Compound, Symmetry, Case, Method, Remark, Result
Ca5Ga2As6, Pbam, -, r2SCAN + SOC, "The undoped crystal's own electrons and holes change the coefficient by 10 μV/K or more up to 10¹⁹ per cm³ at 600 K and up to 10²⁰ at 900 K, and the second set's often at heavier doping and lower temperature too. Those values, of which some even have their sign reversed, hang on the gap, and on giving electrons and holes the same relaxation time. r2SCAN usually makes a gap too narrow. HSE06 gives these bands a gap of 0.69 eV", "undoped Seebeck coefficient (a, 300 K) -557 μV/K; undoped Seebeck coefficient (a, 600 K) -307 μV/K; undoped Seebeck coefficient (a, 900 K) -220 μV/K; undoped Seebeck coefficient (b, 300 K) -483 μV/K; undoped Seebeck coefficient (b, 600 K) -329 μV/K; undoped Seebeck coefficient (b, 900 K) -265 μV/K"
Sr3Fe2O5, Immm, -, r2SCAN+U, -, mean on site force constant (Sr) 122 N/m; mean on site force constant (Fe) 192 N/m; mean on site force constant (O) 129 N/m
NbMoGaC, "P63mc, hexagonal", -, r²SCAN, -, resistivity times mean free path along worst axis 24.8 ×10⁻¹⁶ Ω m²
Ca2AsF, "Pmmn, orthorhombic", -, PET-MAD-S 1.6 (machine-learned potential), -, lowest optical phonon at the zone centre (negative if imaginary) 80.28 cm⁻¹; mean lattice thermal conductivity at 300 K 4.215 W/(m K); mean lattice thermal conductivity at 300 K with a single isotope of each element 4.241 W/(m K)
ScCoFeGe2, "I-4m2, tetragonal", "(100) face, 7.7 Å thick film", HISS, -, calculated band gap 0.00 eV
Sr6Sc2Al4O15, "C2, monoclinic", -, r²SCAN, -, energy above hull 0.0 meV/atom; cohesive energy 6.17 eV/atom; density 4.37 g/cm³
C14 Laves phase DyMg2, -, -, r²SCAN, -, phonon energy below which half of the resistivity at 77 K lies 7.9 meV
TiMnIr2, "P4/mmm, tetragonal", -, r²SCAN, -, elastic constant (C11) 332 GPa; elastic constant (C12) 148 GPa; elastic constant (C13) 206 GPa; elastic constant (C33) 340 GPa; elastic constant (C44) 139 GPa; elastic constant (C66) 169 GPa
ordered Mg0.5Hg0.5Se, "P3m1, trigonal", native Hg interstitial, HSE, further charges may be stable, transition level above valence band (+2/0) 0.95 eV; transition level below conduction band (+2/0) 0.19 eV
Pd4Sn, "Fdd2, orthorhombic", -, r²SCAN, -, mean interband ε2 from 800 to 2500 nm 34
Fe2Co3Si, "P-3m1, trigonal", (11-20) face, r²SCAN, -, work function 4.87 eV
rhombohedral lanthanum aluminium oxide, -, "interstitial Ni diffusion, q=+1, unpaired electrons: 1", CCSD(T) embedded in RPA+, The program warned of embedding_open_shell_cut; this method missed its lab check, migration barrier (in all three dimensions) 2.15 eV
Mg5PbSSe5, R3, -, GGA-PBEsol, -, energy of formation -1.06 eV/atom
Rh3Te2 on ZnO(10-10), -, -, r²SCAN, -, interface energy 1.19 J/m²
In3AlAs2Sb2, Amm2, "neutral Sb vacancy, 32-atom cell, from the pure elements", r²SCAN, -, defect formation energy 2.52 eV
LiTlZnBr4, P21/m, -, r2SCAN shifted to the HSE06 gap + SOC, -, onset of direct absorption at 1 per μm 4.51 eV; calculated onset above band gap 0.19 eV; onset of direct absorption at 10 per μm 4.74 eV; direct absorption at 589 nm 0.00 per μm; efficiency of an ideal solar cell 0.5 μm thick by direct absorption 0.0 %
barytocalcite Ba0.5Ca0.5CO3, -, mobile electrons, r2SCAN + SOC, -, Seebeck coefficient at 600 K (doping 1e+18 per cm³) -701 μV/K; Seebeck coefficient at 600 K (doping 1e+19 per cm³) -503 μV/K; Seebeck coefficient at 600 K (doping 1e+20 per cm³) -307 μV/K; Seebeck coefficient at 600 K (doping 1e+21 per cm³) -129 μV/K
δ-germanium disulphide, -, "(112) face, outermost layer 0.5 S (out of 5 S), subsurface Ge, 4.5 S (out of 5 S) and 3 S, from the bulk band edges", r2SCAN+rVV10, -, surface electron affinity 4.47 eV
C6H10N4O8S2Zn, "P-1, triclinic", -, r2SCAN and r2SCAN+rVV10, -, static permittivity 4.6
stannite-type AZTS, -, +1% isotropic strain within the (110) plane, r²SCAN, -, lowest optical phonon at the zone centre (negative if imaginary) 44.52 cm⁻¹
Li3FeIn2O6, "C2/m, monoclinic", -, r2SCAN+U, -, distance to the next valence band of its spin 0.04 eV
MgSn(AsO4)2, "C2/m, monoclinic", -, r²SCAN, -, strongest infrared line 720 cm-1; strongest infrared line's intensity 1760 km/mol; total infrared intensity 7273 km/mol; highest polar longitudinal frequency 1004 cm-1
Fm-3m Rh(110) on P21/c Ba2TiO4(10-1), -, -, r2SCAN+rVV10 with HSE06 band edges, this method failed a lab check: a barrier's change between two metals on one substrate, electron barrier 2.47 eV; hole barrier 3.30 eV
La2Pt4CuSi3, "P-4m2, tetragonal", -, r²SCAN, -, interband ε2 (0.5 eV) 60; interband ε2 (0.75 eV) 43; interband ε2 (1 eV) 27; interband ε2 (1.25 eV) 21; interband ε2 (1.5 eV) 19; interband ε2 (2 eV) 14
Cu3P2S8, "P-3m1, trigonal", -, r2SCAN+rVV10, -, bulk modulus 21 GPa
Ga2MnWO8, "Cmmm, orthorhombic", -, PBEsol+U, -, largest spin moment on one atom 2.904 μB
CoPtGe2, "P21/m, monoclinic", -, r²SCAN, -, states at the Fermi level per eV per atom of its element (Co 3d) 0.34; states at the Fermi level per eV per atom of its element (Pt 5d) 0.086; states at the Fermi level per eV per atom of its element (Ge 4s) 0.022; states at the Fermi level per eV per atom of its element (Ge 4p) 0.12
Zr2Sn3S7Se3, P3m1, -, rVV10, -, bulk modulus 37 GPa
KVO(PO4), P212121, -, r2SCAN+U, -, elastic constant (C11) 72.9 GPa; elastic constant (C12) 17.7 GPa; elastic constant (C13) 22.6 GPa; elastic constant (C22) 56.3 GPa; elastic constant (C23) 40.1 GPa; elastic constant (C33) 74.1 GPa
CsK(SH)2, Pm, -, r2SCAN+rVV10, -, volume 26.7 Å³/atom
BaCuP, "I41md, tetragonal", -, r²SCAN, -, mean Bader charge (Ba) 1.29 e; mean Bader charge (Cu) 0.01 e; mean Bader charge (P) -1.29 e
iridium(VI) oxide, "R-3c, rhombohedral", -2% isotropic strain within the (11-20) plane, MACE-MPA-0 (machine-learned potential), -, "energy relative to the unstrained cell 6.937 meV/atom; mean in-plane stress, positive in tension -5.038 GPa"